crystal  symmetry  functional  result
Xe  #229  SCAN+rVV10  unit cell volume (2 atoms) 117.0 Å³
GaAlS2Se  #8  PBEsol  unit cell volume (Z = 2) 224.1 Å³